Crystal, Space group, Functional, Result
orthorhombic RhTaSi, Pnma, r²SCAN, formation energy relative to the convex hull 0.0 meV atom⁻¹; energy of cohesion 6.91 eV atom⁻¹; DOS(E_F) 0.17 per eV per atom; γ_bare 1.20 mJ/(mol K²); ρ_calc 11.92 g/cm3; formation energy E_f calculated with spin–orbit coupling (SOC) -0.888 eV atom⁻¹
rhombohedral ordered Ta0.5Nb0.5C, R3m, r²SCAN, formation energy relative to the convex hull 72 meV atom⁻¹; energy of cohesion 8.02 eV atom⁻¹; DOS(E_F) 0.07 per eV per atom; γ_bare 0.30 mJ/(mol K²); ρ_calc 10.86 g/cm3; formation energy E_f calculated with spin–orbit coupling (SOC) -0.612 eV atom⁻¹
tetragonal GaFe5P, P4/mmm, r²SCAN, formation energy relative to the convex hull 79 meV atom⁻¹; energy of cohesion 4.35 eV atom⁻¹; DOS(E_F) 0.52 per eV per atom; γ_bare 8.54 mJ/(mol K²); ρ_calc 7.27 g/cm3
Ba2Au7Ga12, P-3, r²SCAN, formation energy relative to the convex hull 37 meV atom⁻¹; energy of cohesion 3.34 eV atom⁻¹; DOS(E_F) 0.37 per eV per atom; γ_bare 18.3 mJ/(mol K²); ρ_calc 9.74 g/cm3; formation energy E_f calculated with spin–orbit coupling (SOC) -0.397 eV atom⁻¹
cubic IrMnMoSi, F-43m, r²SCAN, formation energy relative to the convex hull 96 meV atom⁻¹; energy of cohesion 5.61 eV atom⁻¹; DOS(E_F) 0.27 per eV per atom; γ_bare 2.56 mJ/(mol K²); ρ_calc 11.49 g/cm3; formation energy E_f calculated with spin–orbit coupling (SOC) -0.442 eV atom⁻¹
Pd2ZnAl, P4/mmm, r²SCAN, formation energy relative to the convex hull 7 meV atom⁻¹; energy of cohesion 4.07 eV atom⁻¹; DOS(E_F) 0.34 per eV per atom; γ_bare 3.24 mJ/(mol K²); ρ_calc 9.01 g/cm3
monoclinic PdNi4N, C2/c, r²SCAN, formation energy relative to the convex hull 60 meV atom⁻¹; energy of cohesion 4.54 eV atom⁻¹; DOS(E_F) 0.81 per eV per atom; γ_bare 11.46 mJ/(mol K²); ρ_calc 9.21 g/cm3
tetragonal Zr3Mg, P4/mmm, r²SCAN, formation energy relative to the convex hull 35 meV atom⁻¹; energy of cohesion 4.67 eV atom⁻¹; DOS(E_F) 0.97 per eV per atom; γ_bare 9.20 mJ/(mol K²); ρ_calc 5.34 g/cm3
ScCo2Sn, P63/mmc, r²SCAN, formation energy relative to the convex hull 58 meV atom⁻¹; energy of cohesion 4.49 eV atom⁻¹; DOS(E_F) 0.48 per eV per atom; γ_bare 4.48 mJ/(mol K²); ρ_calc 7.45 g/cm3; formation energy E_f calculated with spin–orbit coupling (SOC) -0.306 eV atom⁻¹
rhombohedral Hg3YCs2F12, R-3m, r²SCAN, formation energy relative to the convex hull 70 meV atom⁻¹; energy of cohesion 3.42 eV atom⁻¹; DOS(E_F) 0.19 per eV per atom; γ_bare 7.9 mJ/(mol K²); ρ_calc 4.97 g/cm3; formation energy E_f calculated with spin–orbit coupling (SOC) -2.451 eV atom⁻¹
tetragonal Sn2AuPtBa, P4/nmm, r²SCAN, formation energy relative to the convex hull 0.0 meV atom⁻¹; energy of cohesion 4.31 eV atom⁻¹; DOS(E_F) 0.46 per eV per atom; γ_bare 5.45 mJ/(mol K²); ρ_calc 10.13 g/cm3; formation energy E_f calculated with spin–orbit coupling (SOC) -0.766 eV atom⁻¹
rhombohedral AlZn17Sc, R3m, r²SCAN, formation energy relative to the convex hull 37 meV atom⁻¹; energy of cohesion 1.79 eV atom⁻¹; DOS(E_F) 0.22 per eV per atom; γ_bare 9.7 mJ/(mol K²); ρ_calc 6.86 g/cm3
Ta5W4Zn, P4/mmm, r²SCAN, formation energy relative to the convex hull 39 meV atom⁻¹; energy of cohesion 7.39 eV atom⁻¹; DOS(E_F) 0.65 per eV per atom; γ_bare 15.3 mJ/(mol K²); ρ_calc 17.03 g/cm3; formation energy E_f calculated with spin–orbit coupling (SOC) -0.074 eV atom⁻¹
CaMg3Rh2, P6/mmm, r²SCAN, formation energy relative to the convex hull 49 meV atom⁻¹; energy of cohesion 3.38 eV atom⁻¹; DOS(E_F) 0.42 per eV per atom; γ_bare 5.94 mJ/(mol K²); ρ_calc 4.44 g/cm3
CuZnAl, P21/m, r²SCAN, formation energy relative to the convex hull 68 meV atom⁻¹; energy of cohesion 3.09 eV atom⁻¹; DOS(E_F) 0.13 per eV per atom; γ_bare 0.93 mJ/(mol K²); ρ_calc 6.44 g/cm3
orthorhombic PtRhSr2, Amm2, r²SCAN, formation energy relative to the convex hull 76 meV atom⁻¹; energy of cohesion 4.21 eV atom⁻¹; DOS(E_F) 0.54 per eV per atom; γ_bare 5.08 mJ/(mol K²); ρ_calc 7.08 g/cm3; formation energy E_f calculated with spin–orbit coupling (SOC) -0.514 eV atom⁻¹
monoclinic AuCuCa3, C2/m, r²SCAN, formation energy relative to the convex hull 52 meV atom⁻¹; energy of cohesion 3.10 eV atom⁻¹; DOS(E_F) 0.69 per eV per atom; γ_bare 8.10 mJ/(mol K²); ρ_calc 4.61 g/cm3; formation energy E_f calculated with spin–orbit coupling (SOC) -0.388 eV atom⁻¹
tetragonal AlZn4Ag3Ca2, P-4m2, r²SCAN, formation energy relative to the convex hull 60 meV atom⁻¹; energy of cohesion 2.44 eV atom⁻¹; DOS(E_F) 0.46 per eV per atom; γ_bare 10.9 mJ/(mol K²); ρ_calc 5.78 g/cm3
monoclinic Ni2CuSe3, P21/m, r²SCAN+rVV10, formation energy relative to the convex hull 129 meV atom⁻¹; energy of cohesion 3.87 eV atom⁻¹; DOS(E_F) 0.66 per eV per atom; γ_bare 9.30 mJ/(mol K²); ρ_calc 6.52 g/cm3
trigonal NiBiF6, P312, r²SCAN+U, formation energy relative to the convex hull 42 meV atom⁻¹; DOS(E_F) 0.13 per eV per atom; γ_bare 2.56 mJ/(mol K²); ρ_calc 5.75 g/cm3; formation energy E_f calculated with spin–orbit coupling (SOC) -2.142 eV atom⁻¹
rhombohedral SnSc2S, R3m, r²SCAN, formation energy relative to the convex hull 79 meV atom⁻¹; energy of cohesion 4.92 eV atom⁻¹; DOS(E_F) 0.56 per eV per atom; γ_bare 5.32 mJ/(mol K²); ρ_calc 4.82 g/cm3; formation energy E_f calculated with spin–orbit coupling (SOC) -1.354 eV atom⁻¹
orthorhombic SnSc6S4, Cmcm, r²SCAN, formation energy relative to the convex hull 12 meV atom⁻¹; energy of cohesion 5.28 eV atom⁻¹; DOS(E_F) 0.53 per eV per atom; γ_bare 13.8 mJ/(mol K²); ρ_calc 4.01 g/cm3; formation energy E_f calculated with spin–orbit coupling (SOC) -1.717 eV atom⁻¹
monoclinic Pa8LiS17, C2/m, r²SCAN, formation energy relative to the convex hull 0.0 meV atom⁻¹; energy of cohesion 5.85 eV atom⁻¹; DOS(E_F) 0.42 per eV per atom; γ_bare 26.0 mJ/(mol K²); ρ_calc 6.85 g/cm3; formation energy E_f calculated with spin–orbit coupling (SOC) -1.906 eV atom⁻¹
tetragonal In5RuY, P4/mmm, r²SCAN, formation energy relative to the convex hull 1 meV atom⁻¹; energy of cohesion 3.60 eV atom⁻¹; DOS(E_F) 0.38 per eV per atom; γ_bare 6.30 mJ/(mol K²); ρ_calc 7.92 g/cm3
orthorhombic PtNi3, Cmmm, r²SCAN, formation energy relative to the convex hull 13 meV atom⁻¹; energy of cohesion 4.99 eV atom⁻¹; DOS(E_F) 1.22 per eV per atom; γ_bare 11.48 mJ/(mol K²); ρ_calc 12.97 g/cm3; formation energy E_f calculated with spin–orbit coupling (SOC) -0.073 eV atom⁻¹
orthorhombic Zn3Au2Ir, Cmmm, r²SCAN, formation energy relative to the convex hull 12 meV atom⁻¹; energy of cohesion 3.30 eV atom⁻¹; DOS(E_F) 0.24 per eV per atom; γ_bare 3.42 mJ/(mol K²); ρ_calc 14.51 g/cm3; formation energy E_f calculated with spin–orbit coupling (SOC) -0.233 eV atom⁻¹
hexagonal Pa2KS3, P63/mmc, r²SCAN, formation energy relative to the convex hull 0.0 meV atom⁻¹; energy of cohesion 5.54 eV atom⁻¹; DOS(E_F) 0.53 per eV per atom; γ_bare 7.56 mJ/(mol K²); ρ_calc 6.89 g/cm3; formation energy E_f calculated with spin–orbit coupling (SOC) -1.810 eV atom⁻¹
tetragonal BiAu2Y2, P4/mbm, r²SCAN+rVV10, formation energy relative to the convex hull 117 meV atom⁻¹; energy of cohesion 4.66 eV atom⁻¹; DOS(E_F) 0.44 per eV per atom; γ_bare 5.20 mJ/(mol K²); ρ_calc 10.75 g/cm3; formation energy E_f calculated with spin–orbit coupling (SOC) -0.889 eV atom⁻¹
cubic BiRhBa3, Pm-3m, r²SCAN+rVV10, formation energy relative to the convex hull 63 meV atom⁻¹; energy of cohesion 3.68 eV atom⁻¹; DOS(E_F) 0.20 per eV per atom; γ_bare 2.40 mJ/(mol K²); ρ_calc 6.25 g/cm3; formation energy E_f calculated with spin–orbit coupling (SOC) -0.654 eV atom⁻¹
tetragonal Sn4PtCo, P4/mmm, r²SCAN, formation energy relative to the convex hull 22 meV atom⁻¹; energy of cohesion 4.11 eV atom⁻¹; DOS(E_F) 0.27 per eV per atom; γ_bare 3.78 mJ/(mol K²); ρ_calc 9.64 g/cm3; formation energy E_f calculated with spin–orbit coupling (SOC) -0.186 eV atom⁻¹
hexagonal Mn12Y2As7, P-6, r²SCAN, formation energy relative to the convex hull 40 meV atom⁻¹; energy of cohesion 3.76 eV atom⁻¹; DOS(E_F) 0.51 per eV per atom; γ_bare 25.4 mJ/(mol K²); ρ_calc 6.64 g/cm3
CaCu2In4, Pnma, r²SCAN, formation energy relative to the convex hull 31 meV atom⁻¹; energy of cohesion 3.04 eV atom⁻¹; DOS(E_F) 0.31 per eV per atom; γ_bare 5.11 mJ/(mol K²); ρ_calc 7.07 g/cm3